First-principles data

Compound	Symmetry	Theory	Remark	Result
Ba1 Bi4 O8 Sr1	Cm	HSE06+D3	doubtful: this method may have relaxed the cell to another structure than the given one	unit cell volume 560.7 Å³; number of formula units Z 2
Mo2 Na2 O7	Cmce	HSE	-	unit cell volume (Z = 8) 1277 Å³
Ag1 Au1 Br2	P3m1	PBE+D3(BJ)	-	volume of the conventional unit cell 211.2 Å³; number of atoms in the cell 8
baddeleyite (ZrO2)	-	GGA-PBEsol	-	unit cell volume 139.6 Å³; number of atoms in the cell 12
Al1 Ni2	P-3m1	r²SCAN	-	volume of the unit cell (Z = 2) 67.32 Å³; volume per atom 11.22 Å³
Ge1 S4 Sn1	I-4	sX-LDA	doubtful: it relaxed to a cell whose proportions differ from the given one's by over 8%	conventional cell volume (12 atoms) 294.0 Å³
Fe3 Si1 Y2	P63/mmc	r²SCAN	-	conventional cell volume 199.2 Å³; number of formula units Z 2; volume per atom 16.60 Å³
Al2 Lu1 O6 Sc1	R3	MACE-MPA-0+D3(BJ) (machine-learned potential)	-	volume of the unit cell (hexagonal axes) 297.6 Å³; number of formula units Z 3; volume per atom 9.921 Å³